Simulation summary

1. PtCo2 (Cm, monoclinic): r2SCAN magnetization M 1.4 Bohr magnetons per atom
2. K2SiF6 (Fm-3m, cubic): r²SCAN+rVV10 magnetization M 0.0 Bohr magnetons per atom
3. VFe4 (P42/m): r2SCAN magnetization M 1.5 Bohr magnetons per atom
4. MoNbTa2S8 (Pmm2, orthorhombic): r²SCAN+rVV10 magnetization M 0.0 Bohr magnetons per atom
5. MnCu3Te2S2 (Cmm2, orthorhombic): r2SCAN magnetization M 0.3 Bohr magnetons per atom
6. CoTi (Pm-3m, cubic), -1.2% uniaxial strain along [111]: WC (remark: doubtful) magnetization M 0.4 Bohr magnetons per atom
7. Sr2YIrO6 (Fm-3m): r2SCAN magnetization M 0.2 Bohr magnetons per atom
8. V3Te4 (C2/m): r2SCAN magnetization M 1.0 Bohr magnetons per atom